BaZnGe (space group P-6m2, hexagonal) by r2SCAN → density 5.54 g/cm³, energy above competing phases 5 meV/atom, cohesive energy 3.05 eV/atom, states at Fermi level 0.24 per eV per atom
Rb6(TeO3)TeF2 (space group Cm) by r2SCAN → density 4.06 g/cm³, energy above competing phases 10 meV/atom, cohesive energy 3.40 eV/atom
AsSeI (space group P3m1) by r2SCAN → density 5.16 g/cm³, energy above competing phases 52 meV/atom, cohesive energy 2.35 eV/atom
Zn2VPO6 (space group R3, rhombohedral) by r²SCAN+U → density 5.62 g/cm³, energy above competing phases 241 meV/atom
Ba3CaTe2S3 (space group P63/mcm, hexagonal) by r2SCAN → density 4.71 g/cm³, energy above competing phases 83 meV/atom, cohesive energy 4.42 eV/atom, states at Fermi level 0.19 per eV per atom
LuPdGa (space group P-62m) by r2SCAN → density 10.44 g/cm³, cohesive energy 4.66 eV/atom, states at Fermi level 0.682 per eV per atom
Y3Cu4Si4 (space group Immm, orthorhombic) by PBE → density 5.64 g/cm³, energy above competing phases 0 meV/atom, cohesive energy 4.73 eV/atom, states at Fermi level 0.22 per eV per atom
TiCoSn (space group F-43m) by r2SCAN → density 7.17 g/cm³, energy above competing phases 90 meV/atom, cohesive energy 4.50 eV/atom, states at Fermi level 1.42 per eV per atom
Li3VH6 (space group R-3) by r2SCAN → density 1.42 g/cm³, energy above competing phases 95 meV/atom, cohesive energy 2.61 eV/atom
rubidium pyroselenite (space group P1, triclinic) by r2SCAN → density 3.57 g/cm³, energy above competing phases -10 meV/atom, cohesive energy 3.64 eV/atom
ordered In0.5Ga0.5S (space group R3m, rhombohedral) by r²SCAN+rVV10 → density 4.33 g/cm³, energy above competing phases 44 meV/atom, cohesive energy 3.65 eV/atom
CsC8P (space group Pnma, orthorhombic) by r²SCAN+rVV10 → density 2.90 g/cm³, energy above competing phases 91 meV/atom, cohesive energy 6.64 eV/atom
SnBrF (space group P21, monoclinic) by r²SCAN+rVV10 → density 5.20 g/cm³, energy above competing phases 8 meV/atom, cohesive energy 3.59 eV/atom
HoAgSe2 (space group P212121) by r2SCAN → density 7.28 g/cm³, energy above competing phases 9 meV/atom [measured: density 7.17 g/cm³ (orthorhombic, AgErSe2 type, X-ray)]
AgYS2 (space group R-3m, rhombohedral) by r2SCAN → density 5.05 g/cm³, energy above competing phases 35 meV/atom, cohesive energy 4.76 eV/atom
Mn4CrS5 (space group Cmc21, orthorhombic) by r2SCAN → density 3.39 g/cm³, energy above competing phases 72 meV/atom, cohesive energy 4.12 eV/atom